DFT results

SSc2 in Pnma, no. 62, wavelength: 633, thickness: 10 by r2SCAN → average C_abs/V of a small sphere in water (λ = 400–700 nm) 23.4 μm² per μm³, average C_abs/V of a small sphere in water (λ = 700–1350 nm) 7.4 μm² per μm³, mean interband contribution to Im ε between 800 and 2500 nm 29.6